Compound	Symmetry	Functional	Remark	Result
Ba₂FeSbO₆	Fm3̄m	DFT-HSE06	not the ground state	total magnetic moment per formula unit 5.0 μB
Ca₂Y₂O₅	P1̄	DFT-r2SCAN	-	net moment 0.00 μB per formula unit